First-principles data

formula, space group, theory, result
rhombohedral Ga5N3As2, #160, GGA-PBEsol, unit cell volume (hexagonal axes) 461.9 Å³; number of atoms in the cell 30; volume per atom 15.40 Å³
hexagonal Ni5Ta, #189, MACE-MPA-0 (machine-learned potential), cell volume 71.20 Å³; number of formula units Z 1; volume per atom 11.87 Å³